Calculated properties

La<sub>3</sub>SnSb (Cmmm, no. 65) / r2SCAN+rVV10 / cell volume: 663.2 Å³ / number of formula units Z: 4
Si6Ge3CSn2 (P1) / PET-OMat-S (machine-learned potential) / unit cell volume (12 atoms): 253.2 Å³ / volume per atom: 21.10 Å³
HgTi<sub>3</sub> (Pm-3m, no. 221) / SCAN / conventional cell volume (Z = 1): 68.57 Å³ / volume per atom: 17.14 Å³
Na<sub>3</sub>CrF<sub>5</sub> (Cm, no. 8) / r2SCANh / unit cell volume: 235.1 Å³ / number of formula units Z: 2
GeSnS2Se2 (Cm) / HSE06+D3(BJ) / volume of the conventional unit cell: 259.9 Å³ / number of atoms in the cell: 12
InGa2N2As (P3m1) / HSE06 / cell volume V: 97.27 Å³ / number of atoms in the cell: 6
Ca<sub>2</sub>IrPt<sub>3</sub>Al<sub>4</sub> (P-4m2, no. 115) / r2SCAN / unit cell volume: 184.2 Å³ / number of atoms in the cell: 10
B<sub>8</sub>AsP<sub>3</sub>Sb<sub>4</sub> (C2, no. 5) / r2SCAN / conventional cell volume: 474.4 Å³ / number of formula units Z: 2
antifluorite lithium sulfide (Fm-3m, no. 225) / MACE-MPA-0 (machine-learned potential) / unit cell volume (Z = 4): 188.2 Å³
Lu<sub>6</sub>Ge<sub>4</sub>O<sub>17</sub> (P2/c, no. 13) / HSE06 / conventional cell volume: 739.3 Å³ / number of atoms in the cell: 54 / volume per atom: 13.69 Å³
Cs<sub>2</sub>YSb<sub>4</sub>O<sub>12</sub>F (R-3, no. 148) / r2SCAN+rVV10 / volume of the unit cell (hexagonal axes): 1003 Å³ / number of formula units Z: 3
beta1-Cu<sub>3</sub>Al (Fm-3m, no. 225) / r2SCAN / unit cell volume (Z = 4): 193.3 Å³
Ba<sub>2</sub>Ta<sub>2</sub>O<sub>7</sub> (Fd-3m, no. 227) / PBE / cell volume (Z = 8): 1320 Å³ / volume per atom: 15.00 Å³
NaCeP<sub>2</sub>S<sub>6</sub> (P-1, no. 2) / r2SCAN / cell volume V: 479.0 Å³ / number of atoms in the cell: 20
Cu6In (R-3) / r2SCAN / volume of the unit cell (hexagonal axes): 272.2 Å³ / number of atoms in the cell: 21
Zr<sub>5</sub>Cr (Cmmm, no. 65) / r2SCAN (remark: doubtful: the cells may be in different spin or electronic states, so their differences needn't come from the stated change) / cell volume: 263.2 Å³ / number of formula units Z: 2
CaMgAg (Pnma, no. 62) / r2SCAN+rVV10 / unit cell volume: 293.9 Å³ / number of atoms in the cell: 12
TbNiBi<sub>2</sub> (P6/mmm, no. 191) / PBE / cell volume (Z = 6): 609.8 Å³
U<sub>4</sub>Co<sub>4</sub>GaAl (P4/m, no. 83) / PBEsol / unit cell volume: 163.2 Å³ / number of formula units Z: 1
Mg<sub>6</sub>MnAs<sub>2</sub> (P-62m, no. 189) / TM / cell volume V: 175.3 Å³ / number of atoms in the cell: 9
CaAlBS<sub>4</sub> (I-4, no. 82) / r2SCAN / volume of the conventional unit cell (14 atoms): 275.1 Å³ / volume per atom: 19.65 Å³
LiCdInTe<sub>2</sub>Se (Cm, no. 8) / HSE06 / unit cell volume: 377.6 Å³ / number of atoms in the cell: 12
Ag<sub>6</sub>AlSn<sub>3</sub> (Cm, no. 8) / PBEsol / cell volume (20 atoms): 385.4 Å³
PdNiSi2 (Pmn21) / PBEsol / volume of the conventional unit cell (8 atoms): 105.9 Å³ / volume per atom: 13.24 Å³